{"compound": "Cu2La3Li4", "space_group": "C2/m", "method": "DFT-PBEsol", "conventional cell volume (18 atoms) [Å³]": 428.7}
{"compound": "ErMo3", "space_group": "Pmc2_1", "method": "DFT-r2SCAN", "conventional cell volume [Å³]": 1369, "number of formula units Z": 18}